{"compound": "rock salt HoN", "system": "hole-type charge carriers", "method": "r2SCAN + SOC", "remark": "The undoped crystal's own electrons and holes change the coefficient by 10 μV/K or more up to 10¹⁹ per cm³ at 600 K and up to 10²⁰ at 900 K, and the second set's often at heavier doping and lower temperature too. Those values, of which some even have their sign reversed, hang on the gap, and on giving electrons and holes the same relaxation time. r2SCAN usually makes a gap too narrow. In the DFT code and without spin-orbit coupling, HSE06 gives these bands a gap of 0.89 eV", "peak relaxation-time-normalized power factor at 300 K with S at least 100 μV K⁻¹ in absolute value [×10¹⁰ W/(m K² s)]": 7.6}
{"compound": "Na4SnS4", "space_group": "P-421c", "system": "electrons", "method": "HSE06 + SOC", "(S²σ/τ)_max at T = 300 K [×10¹⁰ W/(m K² s)]": 2.3, "(S²σ/τ)_max at T = 600 K [×10¹⁰ W/(m K² s)]": 6.2, "(S²σ/τ)_max at T = 900 K [×10¹⁰ W/(m K² s)]": 10}
{"compound": "tetragonal Bi₂ClO₄Sm", "space_group": "P4/mmm, No. 123", "system": "hole-type charge carriers", "method": "r2SCAN + SOC", "(S²σ/τ)_max at T = 300 K [×10¹⁰ W/(m K² s)]": 13, "(S²σ/τ)_max at T = 600 K [×10¹⁰ W/(m K² s)]": 37, "(S²σ/τ)_max at T = 900 K [×10¹⁰ W/(m K² s)]": 53}
{"compound": "SrGe(PO4)2", "space_group": "C2/m", "system": "electrons", "method": "r2SCAN + SOC", "peak relaxation-time-normalized power factor at 300 K with S at least 100 μV K⁻¹ in absolute value [×10¹⁰ W/(m K² s)]": 3.5, "peak relaxation-time-normalized power factor at 600 K with S at least 100 μV K⁻¹ in absolute value [×10¹⁰ W/(m K² s)]": 20}
{"compound": "monoclinic MoO₃", "space_group": "Pc, No. 7", "system": "hole-type charge carriers", "method": "r2SCAN + SOC", "(S²σ/τ)_max at T = 300 K [×10¹⁰ W/(m K² s)]": 29, "(S²σ/τ)_max at T = 600 K [×10¹⁰ W/(m K² s)]": 59, "(S²σ/τ)_max at T = 900 K [×10¹⁰ W/(m K² s)]": 74}
{"compound": "tetragonal B₂Ir₅Sc₂Si", "space_group": "P4/mbm, No. 127", "system": "electrons in the conduction band", "method": "r2SCAN + SOC", "remark": "The undoped crystal's own electrons and holes change the coefficient by 10 μV/K or more up to 10²¹ per cm³ at 300 K, up to 10²¹ at 600 K and up to 10²¹ at 900 K, and the second set's often at heavier doping and lower temperature too. Those values hang on the overlap, and on giving electrons and holes the same relaxation time. r2SCAN can close a real gap. HSE06 gives these bands no gap", "(S²σ/τ)_max at T = 300 K [×10¹⁰ W/(m K² s)]": 7.7, "(S²σ/τ)_max at T = 600 K [×10¹⁰ W/(m K² s)]": 28, "(S²σ/τ)_max at T = 900 K [×10¹⁰ W/(m K² s)]": 52}
{"compound": "tetragonal Bi₂Ca₄O", "space_group": "I4/mmm, No. 139", "system": "electrons in the conduction band", "method": "HSE06 + SOC", "peak relaxation-time-normalized power factor at 300 K with S at least 100 μV K⁻¹ in absolute value [×10¹⁰ W/(m K² s)]": 2.6, "peak relaxation-time-normalized power factor at 600 K with S at least 100 μV K⁻¹ in absolute value [×10¹⁰ W/(m K² s)]": 7.8, "peak relaxation-time-normalized power factor at 900 K with S at least 100 μV K⁻¹ in absolute value [×10¹⁰ W/(m K² s)]": 35}
{"compound": "tetragonal AgCuF₂Se₂Sr₂", "space_group": "P4̄m2, No. 115", "system": "electrons in the conduction band", "method": "HSE06 + SOC", "(S²σ/τ)_max at T = 300 K [×10¹⁰ W/(m K² s)]": 2.2, "(S²σ/τ)_max at T = 600 K [×10¹⁰ W/(m K² s)]": 5.9, "(S²σ/τ)_max at T = 900 K [×10¹⁰ W/(m K² s)]": 10}
{"compound": "orthorhombic Al₂HfO₅", "space_group": "Cmcm, No. 63", "system": "electrons in the conduction band", "method": "HSE06 + SOC", "peak relaxation-time-normalized power factor at 300 K with S at least 100 μV K⁻¹ in absolute value [×10¹⁰ W/(m K² s)]": 5.4}
{"compound": "orthorhombic P₃Rb₂", "space_group": "Fmmm, No. 69", "system": "electrons in the conduction band", "method": "r2SCAN + SOC", "remark": "The undoped crystal's own electrons and holes change the coefficient by 10 μV/K or more up to 10¹⁸ per cm³ at 900 K, and the second set's often at heavier doping and lower temperature too. Those values hang on the gap, and on giving electrons and holes the same relaxation time. r2SCAN usually makes a gap too narrow. HSE06 gives these bands a gap of 1.35 eV", "peak relaxation-time-normalized power factor at 300 K with S at least 100 μV K⁻¹ in absolute value [×10¹⁰ W/(m K² s)]": 4.1, "peak relaxation-time-normalized power factor at 600 K with S at least 100 μV K⁻¹ in absolute value [×10¹⁰ W/(m K² s)]": 13}
{"compound": "orthorhombic Ba₂BiS₅Sb", "space_group": "Cmc2₁, No. 36", "system": "electrons in the conduction band", "method": "HSE06 + SOC", "(S²σ/τ)_max at T = 300 K [×10¹⁰ W/(m K² s)]": 3.0, "(S²σ/τ)_max at T = 600 K [×10¹⁰ W/(m K² s)]": 8.4, "(S²σ/τ)_max at T = 900 K [×10¹⁰ W/(m K² s)]": 15}
{"compound": "hexagonal Na3Sb", "space_group": "P63/mmc", "system": "electrons", "method": "HSE06 + SOC", "(S²σ/τ)_max at T = 300 K [×10¹⁰ W/(m K² s)]": 1.3, "(S²σ/τ)_max at T = 600 K [×10¹⁰ W/(m K² s)]": 3.5, "(S²σ/τ)_max at T = 900 K [×10¹⁰ W/(m K² s)]": 6.4}
{"compound": "B1 IRb", "system": "electrons in the conduction band", "method": "r2SCAN + SOC", "(S²σ/τ)_max at T = 300 K [×10¹⁰ W/(m K² s)]": 2.4, "(S²σ/τ)_max at T = 600 K [×10¹⁰ W/(m K² s)]": 6.6, "(S²σ/τ)_max at T = 900 K [×10¹⁰ W/(m K² s)]": 14}
{"compound": "Ca12Al14O33", "space_group": "I-4", "system": "holes", "method": "r2SCAN + SOC", "remark": "The holes are so heavy that they may hop rather than move in bands, which the calculation assumes", "(S²σ/τ)_max at T = 300 K [×10¹⁰ W/(m K² s)]": 0.078, "(S²σ/τ)_max at T = 600 K [×10¹⁰ W/(m K² s)]": 0.041, "(S²σ/τ)_max at T = 900 K [×10¹⁰ W/(m K² s)]": 0.028}
{"compound": "Mg2SnSiN4", "space_group": "I-42m", "system": "holes", "method": "r2SCAN + SOC", "(S²σ/τ)_max at T = 300 K [×10¹⁰ W/(m K² s)]": 12, "(S²σ/τ)_max at T = 600 K [×10¹⁰ W/(m K² s)]": 22, "(S²σ/τ)_max at T = 900 K [×10¹⁰ W/(m K² s)]": 31}
{"compound": "monoclinic AsCd₂P₃Si₂", "space_group": "C2, No. 5", "system": "electrons in the conduction band", "method": "r2SCAN + SOC", "(S²σ/τ)_max at T = 300 K [×10¹⁰ W/(m K² s)]": 7.0, "(S²σ/τ)_max at T = 600 K [×10¹⁰ W/(m K² s)]": 26, "(S²σ/τ)_max at T = 900 K [×10¹⁰ W/(m K² s)]": 54}
{"compound": "monoclinic F₈Ge₃", "space_group": "P2₁/c, No. 14", "system": "electrons in the conduction band", "method": "r2SCAN + SOC", "(S²σ/τ)_max at T = 300 K [×10¹⁰ W/(m K² s)]": 17, "(S²σ/τ)_max at T = 600 K [×10¹⁰ W/(m K² s)]": 34, "(S²σ/τ)_max at T = 900 K [×10¹⁰ W/(m K² s)]": 42}
{"compound": "Bi6Ti3TeO18", "space_group": "P1", "system": "holes", "method": "HSE06 + SOC", "(S²σ/τ)_max at T = 300 K [×10¹⁰ W/(m K² s)]": 9.9, "(S²σ/τ)_max at T = 600 K [×10¹⁰ W/(m K² s)]": 14, "(S²σ/τ)_max at T = 900 K [×10¹⁰ W/(m K² s)]": 16}
{"compound": "Sr2PdZrO6", "space_group": "P21/c", "system": "holes", "method": "r2SCAN + SOC", "remark": "The undoped crystal's own electrons and holes change the coefficient by 10 μV/K or more up to 10¹⁸ per cm³ at 900 K, and the second set's often at heavier doping and lower temperature too. Those values hang on the gap, and on giving electrons and holes the same relaxation time. r2SCAN usually makes a gap too narrow. HSE06 gives these bands a gap of 2.92 eV", "(S²σ/τ)_max at T = 300 K [×10¹⁰ W/(m K² s)]": 22, "(S²σ/τ)_max at T = 600 K [×10¹⁰ W/(m K² s)]": 39, "(S²σ/τ)_max at T = 900 K [×10¹⁰ W/(m K² s)]": 44}
{"compound": "norsethite BaC₂MgO₆", "space_group": "R3̄c, No. 167", "system": "electrons in the conduction band", "method": "HSE06 + SOC", "(S²σ/τ)_max at T = 300 K [×10¹⁰ W/(m K² s)]": 6.6, "(S²σ/τ)_max at T = 600 K [×10¹⁰ W/(m K² s)]": 19, "(S²σ/τ)_max at T = 900 K [×10¹⁰ W/(m K² s)]": 33}
{"compound": "orthorhombic O₃SnSr", "space_group": "Imma, No. 74", "system": "electrons in the conduction band", "method": "r2SCAN + SOC", "(S²σ/τ)_max at T = 300 K [×10¹⁰ W/(m K² s)]": 2.4, "(S²σ/τ)_max at T = 600 K [×10¹⁰ W/(m K² s)]": 6.7, "(S²σ/τ)_max at T = 900 K [×10¹⁰ W/(m K² s)]": 12}
{"compound": "CaSn5Se6", "space_group": "C2/m", "system": "electrons", "method": "HSE06 + SOC", "(S²σ/τ)_max at T = 300 K [×10¹⁰ W/(m K² s)]": 7.6, "(S²σ/τ)_max at T = 600 K [×10¹⁰ W/(m K² s)]": 24, "(S²σ/τ)_max at T = 900 K [×10¹⁰ W/(m K² s)]": 43}
{"compound": "cubic LaO₆Y₃", "space_group": "Ia3̄, No. 206", "system": "electrons in the conduction band", "method": "r2SCAN + SOC", "(S²σ/τ)_max at T = 300 K [×10¹⁰ W/(m K² s)]": 6.5, "(S²σ/τ)_max at T = 600 K [×10¹⁰ W/(m K² s)]": 15, "(S²σ/τ)_max at T = 900 K [×10¹⁰ W/(m K² s)]": 20}
{"compound": "orthorhombic H₄MgRb₂", "space_group": "Pnma, No. 62", "system": "electrons in the conduction band", "method": "HSE06 + SOC", "(S²σ/τ)_max at T = 300 K [×10¹⁰ W/(m K² s)]": 12, "(S²σ/τ)_max at T = 600 K [×10¹⁰ W/(m K² s)]": 23, "(S²σ/τ)_max at T = 900 K [×10¹⁰ W/(m K² s)]": 34}